According to the study of adsorption in HSE06+D4 (starting from r²SCAN's structures), the (130) surface plane of Sr₂PtAs₂ [Cmc2₁] (remark: at this coverage) has a HSE06-D4 E_ad of H of -0.25 eV and a HSE06-D4 adsorption energy of H relative to that of S of 1.10 eV.
According to the study of adsorption in HSE06+D4 (starting from r²SCAN's structures), the (201) surface plane of Cu₂NiGe [Pmmn] has a HSE06-D4 E_ad of H of -0.64 eV.
At the the study of adsorption in HSE06+D4 (starting from r²SCAN's structures) level, the (121) surface plane of orthorhombic SrHfO₃ [Pnma] shows a HSE06-D4 E_ad of H of 0.645 eV.